Simulation summary

Au2B2SeS3 (C2, #5)
functional: DFT-r2SCAN
mean Bader basin volume (Au): 21.3 Å³
mean Bader basin volume (B): 4.8 Å³
mean Bader basin volume (Se): 21.6 Å³
mean Bader basin volume (S): 20.0 Å³

CrCl2F4 (C2/m, #12)
functional: r2SCAN+rVV10
mean Bader basin volume (Cr): 7.1 Å³
mean Bader basin volume (Cl): 22.2 Å³
mean Bader basin volume (F): 13.6 Å³

Cs2PtI4 (I4/mmm, #139)
functional: r2SCAN+rVV10
mean Bader basin volume (Cs): 39.6 Å³
mean Bader basin volume (Pt): 29.2 Å³
mean Bader basin volume (I): 49.4 Å³

NbGaSb (P4/nmm, #129)
functional: DFT-r2SCAN
mean Bader basin volume (Nb): 15.9 Å³
mean Bader basin volume (Ga): 17.4 Å³
mean Bader basin volume (Sb): 24.6 Å³

Y3AuIn2 (P4/mmm, #123)
functional: DFT-r2SCAN
mean Bader basin volume (Y): 17.5 Å³
mean Bader basin volume (Au): 31.1 Å³
mean Bader basin volume (In): 34.5 Å³

SrCuMnSe3 (Cmcm)
functional: DFT-r2SCAN
mean Bader basin volume (Sr): 18.9 Å³
mean Bader basin volume (Cu): 13.2 Å³
mean Bader basin volume (Mn): 11.9 Å³
mean Bader basin volume (Se): 29.1 Å³

Mn2WO5 (C2/c, #15)
functional: r2SCAN+U
mean Bader basin volume (Mn): 10.4 Å³
mean Bader basin volume (W): 8.5 Å³
mean Bader basin volume (O): 13.1 Å³

Zr8Co2Zn (C2/m, #12)
functional: DFT-r2SCAN
mean Bader basin volume (Zr): 18.9 Å³
mean Bader basin volume (Co): 22.7 Å³
mean Bader basin volume (Zn): 24.9 Å³

IrPt4 (R-3m, #166)
functional: DFT-r2SCAN
mean Bader basin volume (Ir): 14.6 Å³
mean Bader basin volume (Pt): 15.2 Å³

Cs2Be3S4 (Ibam, #72)
functional: DFT-r2SCAN
mean Bader basin volume (Cs): 32.1 Å³
mean Bader basin volume (Be): 2.1 Å³
mean Bader basin volume (S): 31.3 Å³

C2H4NaO6P (P2/c, #13)
functional: r2SCAN+rVV10
mean Bader basin volume (Na): 8.6 Å³
mean Bader basin volume (H): 3.5 Å³
mean Bader basin volume (C): 5.9 Å³
mean Bader basin volume (P): 2.9 Å³
mean Bader basin volume (O): 16.3 Å³

Sr2IrIn6 (P-3m1, #164)
functional: DFT-r2SCAN
mean Bader basin volume (Sr): 20.2 Å³
mean Bader basin volume (Ir): 27.9 Å³
mean Bader basin volume (In): 27.4 Å³

La2Ag6Zn3 (P-62m)
functional: DFT-r2SCAN
mean Bader basin volume (La): 24.0 Å³
mean Bader basin volume (Ag): 21.8 Å³
mean Bader basin volume (Zn): 17.9 Å³

Fe3IrPt2 (P4/mmm, #123)
functional: DFT-r2SCAN
mean Bader basin volume (Fe): 9.8 Å³
mean Bader basin volume (Ir): 17.2 Å³
mean Bader basin volume (Pt): 17.9 Å³

Sr2MnSn2O8 (C2/m, #12)
functional: r2SCAN+U
mean Bader basin volume (Sr): 17.7 Å³
mean Bader basin volume (Mn): 6.7 Å³
mean Bader basin volume (Sn): 10.4 Å³
mean Bader basin volume (O): 14.9 Å³

Mn2TaGe (I4/mmm, #139)
functional: DFT-r2SCAN
mean Bader basin volume (Mn): 12.9 Å³
mean Bader basin volume (Ta): 16.2 Å³
mean Bader basin volume (Ge): 17.8 Å³

LaAsTe (P4/nmm, #129)
functional: r2SCAN+rVV10
mean Bader basin volume (La): 21.5 Å³
mean Bader basin volume (As): 26.8 Å³
mean Bader basin volume (Te): 36.4 Å³

Cr2(SO4)3 (P21/c, #14)
functional: r2SCAN+U
mean Bader basin volume (Cr): 7.7 Å³
mean Bader basin volume (S): 3.3 Å³
mean Bader basin volume (O): 14.6 Å³

SrGe2F6 (C2/c)
functional: DFT-r2SCAN
mean Bader basin volume (Sr): 17.1 Å³
mean Bader basin volume (Ge): 21.0 Å³
mean Bader basin volume (F): 16.3 Å³

KCdVBr6 (C2/c, #15)
functional: r2SCAN+U+rVV10
mean Bader basin volume (K): 21.9 Å³
mean Bader basin volume (Cd): 17.0 Å³
mean Bader basin volume (V): 10.4 Å³
mean Bader basin volume (Br): 38.5 Å³

CaPtV2O8 (P-3m1, #164)
functional: DFT-r2SCAN
mean Bader basin volume (Ca): 12.6 Å³
mean Bader basin volume (Pt): 12.5 Å³
mean Bader basin volume (V): 7.7 Å³
mean Bader basin volume (O): 15.6 Å³

Au13Ga2 (P-1, #2)
functional: DFT-r2SCAN
mean Bader basin volume (Au): 18.9 Å³
mean Bader basin volume (Ga): 12.0 Å³

LaIn2 (Imma, #74)
functional: DFT-r2SCAN
mean Bader basin volume (La): 26.3 Å³
mean Bader basin volume (In): 29.5 Å³

Y3Co2 (Cmmm, #65)
functional: DFT-r2SCAN
mean Bader basin volume (Y): 23.2 Å³
mean Bader basin volume (Co): 23.8 Å³

TaV5 (P63/mmc, #194)
functional: DFT-r2SCAN
mean Bader basin volume (Ta): 18.3 Å³
mean Bader basin volume (V): 13.5 Å³

Rb2Fe2I7 (Cm, #8)
functional: r2SCAN+U+rVV10
mean Bader basin volume (Rb): 30.6 Å³
mean Bader basin volume (Fe): 16.3 Å³
mean Bader basin volume (I): 53.2 Å³

TcAuAl2 (P4/mmm, #123)
functional: DFT-r2SCAN
mean Bader basin volume (Tc): 22.5 Å³
mean Bader basin volume (Au): 23.6 Å³
mean Bader basin volume (Al): 5.9 Å³

ScMn6Sn4Ge2 (P6/mmm, #191)
functional: DFT-r2SCAN
mean Bader basin volume (Sc): 12.2 Å³
mean Bader basin volume (Mn): 13.3 Å³
mean Bader basin volume (Sn): 23.0 Å³
mean Bader basin volume (Ge): 20.4 Å³

K2LiInBr6 (P21/c, #14)
functional: r2SCAN+rVV10
mean Bader basin volume (K): 21.4 Å³
mean Bader basin volume (Li): 4.0 Å³
mean Bader basin volume (In): 15.1 Å³
mean Bader basin volume (Br): 38.1 Å³

Hf4Co7Si6 (Im-3m)
functional: DFT-r2SCAN
mean Bader basin volume (Hf): 12.3 Å³
mean Bader basin volume (Co): 12.7 Å³
mean Bader basin volume (Si): 14.2 Å³

NaSb(SO4)2 (C2/m, #12)
functional: DFT-r2SCAN
mean Bader basin volume (Na): 8.8 Å³
mean Bader basin volume (Sb): 15.9 Å³
mean Bader basin volume (S): 3.7 Å³
mean Bader basin volume (O): 16.5 Å³

MoPt6Ga (P4/mmm)
functional: DFT-r2SCAN
mean Bader basin volume (Mo): 12.1 Å³
mean Bader basin volume (Pt): 16.4 Å³
mean Bader basin volume (Ga): 10.8 Å³